BaAsSe2 in C2; HSE06; optical dielectric constant 6.63; optical refractive index 2.57; double refraction 0.553; normal-incidence reflectivity from ε∞ 0.194; electronic polarizability 19.3 Å³ per formula unit
WSe6ICl6 in P-1; r²SCAN+U+rVV10 and HSE06; optical dielectric constant 5.55; ionic part of the relative permittivity 5.16; optical refractive index 2.36; double refraction 0.412; normal-incidence reflectivity from ε∞ 0.163; electronic polarizability 56.0 Å³ per formula unit
NaBO2 (sodium metaborate) in R-3c; HSE06; optical dielectric constant 2.33; optical refractive index 1.53; double refraction 0.110; normal-incidence reflectivity from ε∞ 0.043; electronic polarizability 3.15 Å³ per formula unit [experiment: refractive index = 1.461 (at 589 nm, least principal value)]
TmAl3(BO3)4 in R32; HSE06; optical dielectric constant 3.00; optical refractive index 1.73; double refraction 0.072; normal-incidence reflectivity from ε∞ 0.072; electronic polarizability 17.0 Å³ per formula unit